CsCd(NO2)3 (space group R3)
functional: DFT-r2SCAN
volume of the unit cell (hexagonal axes, Z = 3): 486.4 Å³

zinc-blende SiGe (space group F-43m)
functional: PET-MAD-S 1.6 (machine-learned potential)
cell volume V: 171.3 Å³
number of atoms in the cell: 8
volume per atom: 21.41 Å³

δ-tungsten carbide
functional: r2SCAN+SOC
unit cell volume: 20.81 Å³
number of formula units Z: 1

Ge2N2O (space group No. 36)
functional: DFT-PBEsol
unit-cell volume: 277.2 Å³
number of atoms in the cell: 20

L-antimony(III) oxyfluoride (space group No. 62)
functional: r2SCAN+rVV10
volume of the conventional unit cell: 193.4 Å³
number of atoms in the cell: 12
volume per atom: 16.12 Å³

PtCu3 (space group No. 221)
functional: HSE06+D3
conventional cell volume: 48.24 Å³
number of formula units Z: 1

CaPd2Zn2 (space group No. 139)
functional: r2SCAN+SOC
unit cell volume: 186.8 Å³
number of formula units Z: 2

AlOCl (aluminum oxide chloride) (space group No. 59)
functional: optB88-vdW
cell volume V: 90.88 Å³
number of atoms in the cell: 6
volume per atom: 15.15 Å³